Computed values

Formula	Space group	System	Functional	Remark	Result
cubic Cu7Ge	Fm-3m	+1.5% [110]/[001] shear strain	HISS+SOC	-	N(E) within ~0.2 eV of EF 0.220 states/eV per atom; energy difference ΔE with respect to the unstrained lattice 0.719 meV per atom; shear stress 1.263 GPa
monoclinic Al2Te4O11	P21/c	-	r2SCAN	-	energy above the hull (EAH) 0.0 meV per atom; cohesive energy of the solid 4.52 eV/atom; density 5.03 g/cm³; formation enthalpy with spin-orbit coupling -1.715 eV/atom
tetragonal RhPt8	I4/mmm	-0.75% [001] uniaxial strain	GFN1-xTB (tight binding)	-	volume per atom 17.1 A^3/atom
monoclinic CuGaTeS	Cc	-	r2SCAN	-	density 5.38 g/cm³; E_compound − E_competing phases 40 meV per atom; cohesive energy of the solid 3.48 eV/atom
monoclinic Li4TiOsO6	C2	-	r2SCAN shifted to the HSE06 gap	-	static index of refraction (electronic only) 2.25; electronic part of the relative permittivity (εel) 5.08; n(589 nm) 2.42; optical anisotropy Δn in the long-wavelength limit 0.342; refractive-index anisotropy at 589 nm 0.506; direct absorption onset at α = 1 μm⁻¹ 2.31 eV
tetragonal Cr2Rh3	I4/mmm	+6.75% [110]/[001] shear strain	PBEsol+DMFT	-	long-time d-shell moment in the paramagnet (maximum over sites) 0.628 μ_B; largest instantaneous d-shell magnetic moment 2.205 μ_B; mass enhancement m*/m 1.481
monoclinic C4H5F2NO2	P21/c	-	r2SCAN+rVV10	-	elastic constant C11 35.2 GPa; elastic constant C12 14.9 GPa; elastic constant C13 8.7 GPa; elastic constant C22 23.4 GPa; elastic constant C23 9.7 GPa; elastic constant C33 26.1 GPa
trigonal Hf3ZrS7Se	P3m1	-	PET-OMat-S+D3(BJ) (machine-learned potential)	-	bulk modulus B 41 GPa
orthorhombic ScPaS3	Cmcm	-	HSE06	-	calculated minimum direct band gap 0.84 eV
orthorhombic La2NiP	Cmcm	-	LDA	-	elastic shear modulus 29 GPa; E 75 GPa
orthorhombic CoVTe4	Pmn21	-	r2SCAN+rVV10	-	Te 5p orbital occupancy per atom 4.2; occupied Te 5p band centre relative to EF -3.08 eV
monoclinic Cs2Ba3Cu2Sb2S10	C2/m	point defect H_i	HSE06	-	charge-state transition level (1-/1+) referenced to the VBM 1.01 eV; charge-state transition level (1-/1+) under the CBM 1.40 eV
tetragonal Mg2AuInS4	I-42m	(001) in-plane biaxial strain of +3%	PBEsol	doubtful	hole eff. mass (directional harmonic avg.) 2.650 mₑ
tetragonal Ca2MgAu4Ga3	P-4m2	-	r2SCAN	-	D(EF) with spin-orbit interaction 0.41 per eV per atom
monoclinic NaCuVF7	C2/c	-	HSE06	-	average altermagnetic splitting ⟨ΔE⟩ from HSE06 0.078 eV
hexagonal CsY2TlSe4	P-6m2	-1% [0001] uniaxial strain	PET-MAD-S 1.6 (machine-learned potential)	-	volume per atom 30.7 A^3/atom
orthorhombic InGa2N3	Cmc21	-	r2SCAN	-	elastic shear modulus 90.5 GPa; E 232 GPa; Poisson's ratio σ 0.28; density 6.50 g/cm³; inverse volume compressibility 176 GPa; universal anisotropy index A^U 0.09
Ca5Cu2Ir2O12	P1	-	r2SCAN	-	elastic constant C45 4.2 GPa; elastic constant C46 11.8 GPa; elastic constant C56 10.4 GPa
AlSiP	R3m	-	r2SCAN	-	lattice parameter a 3.852 angstrom; lattice parameter c 28.66 angstrom; density 2.328 g/cm³; mean nearest-neighbour distance 2.335 angstrom
rhombohedral Mg2ScNbO6	R3	n-type conduction	r2SCAN + spin-orbit coupling	-	Seebeck coefficient (1e+18 cm⁻³ doping, 300 K) -771 μV K⁻¹; Seebeck coefficient (1e+19 cm⁻³ doping, 300 K) -572 μV K⁻¹; Seebeck coefficient (1e+20 cm⁻³ doping, 300 K) -375 μV K⁻¹; Seebeck coefficient (1e+21 cm⁻³ doping, 300 K) -188 μV K⁻¹
Hf2Ta2C3	R-3m	-	r2SCAN	-	enthalpy of formation -0.92 eV/atom
RbAgScCl5	C2/c	-	r2SCAN+rVV10	-	electron effective mass perpendicular to the ab plane 0.92 mₑ; electron effective mass along [100] 2.7 mₑ; electron effective mass along [010] 2.9 mₑ
KRhO2	R3m	-	revTPSS	-	volume per atom 12.8 A^3/atom
ZnAl3	R-3m	-	r2SCAN	-	volume per atom 15.6 A^3/atom
tetragonal NbMo4Pt2Cu	P-4m2	neutral point defect V_Nb, supercell of 32 atoms	r2SCAN+SOC	-	N(E) within ~0.4 eV of EF 0.839 states/eV per atom
Mn0.75Co0.25Sn2	I4/mcm	disordered solid solution	r2SCAN	-	mean abs. μ_spin in Mn spheres 3.52 μ_B; mean abs. μ_spin in Co spheres 1.44 μ_B
orthorhombic ScWO4	Cmmm	for T = 300 K	r2SCAN+U	-	median mean free path (MFP) of heat-conducting phonons 37 nm; median velocity of the phonons responsible for heat conduction 3.5 km/s; thermal-conductivity-weighted median phonon lifetime 9.5 ps
tetragonal SnPb5Si2	I-4	-	HSE12s	-	N(E) within ~0.4 eV of EF 0.120 states/eV per atom
tetragonal Ga2Sn2Bi	P4/mbm	-	r2SCAN+rVV10	-	NN Ga–Sn separation 3.01 angstrom; NN Sn–Bi separation 3.25 angstrom
cubic In3AlSb4	P-43m	-	r2SCAN+rVV10 and r2SCAN	-	αe 0.045; electron-polaron binding energy Eb 1.1 meV; electron effective mass including polaronic renormalisation 0.039 mₑ; Fröhlich electron-phonon coupling parameter for holes 0.140; polaron binding energy Ep (holes) 3.3 meV; m_pol (holes) 0.41 mₑ
orthorhombic YNbNi2Sn2	Pmn21	-	r2SCAN	-	volume per atom 19.4 A^3/atom
cubic K2YPuO6	Fm-3m	-	r2SCAN+U	-	absolute value of the nuclear quadrupole coupling constant of oxygen 3.00 MHz; highest ν_NQR(O) 0.901 MHz